As1 Bi3 Sc4 (Cmmm) was studied in r²SCAN+rVV10 (remark: metallic, and in good metals electrons carry most of the heat), where its B/G equals 1.73, its longitudinal wave speed c_L equals 4.17 km s⁻¹, its transverse elastic wave velocity v_t equals 2.38 km s⁻¹, its mean sound velocity v_m equals 2.65 km s⁻¹, its θ_D equals 269 K and its amorphous limit of the lattice thermal conductivity equals 0.58 W m-1 K-1.

Within r²SCAN+SOC, Ga2 In1 Lu1 N4 (P3m1) is found to have a theoretical E_g^dir of 1.287 eV.

Ca2 Pd1 Sr1 (Pnma) was studied in r2SCAN meta-GGA, where its average QTAIM charge of Sr equals 1.06 e, its average QTAIM charge of Ca equals 0.89 e and its average QTAIM charge of Pd equals -2.84 e.

Br1 Cl7 Re2 (P2_1/c) was studied in HSE06 hybrid DFT, where its theoretical E_g (direct) equals 2.45 eV.

Mobile holes (h⁺) in Ca5 S1 Te4 (Immm) was studied in r²SCAN + SOC, where its maximum PF/τ at 300 K equals 2.8 ×10¹⁰ W/(m K² s), its maximum PF/τ at 600 K equals 9.3 ×10¹⁰ W/(m K² s) and its maximum PF/τ at 900 K equals 17 ×10¹⁰ W/(m K² s).

H3 Li1 O2 (C2/m) was studied in PBEsol+D3, where its m_h* (harmonic average over directions) equals 3.342 m_0.

Within r²SCAN+rVV10, a-Si0.179C0.821:H (33 at.% H, 2.372 g/cm3) (remark: a learned potential made the glass; the glass is under strong stress) is found to have a minimum thermal conductivity at 300 K (Cahill-Pohl model) of 1.9 W m-1 K-1, a Cahill-Pohl lower limit to the thermal conductivity at high T of 3.3 W m-1 K-1, a longitudinal wave velocity of 10.5 km s⁻¹ and a transverse sound velocity v_t of 5.80 km s⁻¹.

Negative charge carriers (e⁻) in Rb1 Te2 Y1 (P6_3/mmc) was studied in HSE06 + SOC, where its S at carrier concentration 1e+18 cm⁻³ and T = 600 K equals -618 μV K⁻¹, its S at carrier concentration 1e+19 cm⁻³ and T = 600 K equals -420 μV K⁻¹, its S at carrier concentration 1e+20 cm⁻³ and T = 600 K equals -228 μV K⁻¹ and its S at carrier concentration 1e+21 cm⁻³ and T = 600 K equals -83 μV K⁻¹.

La1 Sc1 Te3 Y1 (P2_1/m) was studied in HSE06 hybrid DFT, where its theoretical E_g equals 0.00 eV.

Ce(CO3)F (cerium carbonate fluoride) (P-62c) was studied in HSE06 hybrid DFT, where its maximum absolute local magnetic moment on Ce (atomic-sphere integration) equals 0.95 μ_B.

Ga1 Nb1 O12 Sb1 Sc1 Ti2 (Cm) was studied in r2SCAN meta-GGA, where its bulk modulus equals 196 GPa.

Within r2SCAN meta-GGA, Ga3 Hf1 Y1 (Cmcm) is found to have a theoretical E_g of 0.00 eV.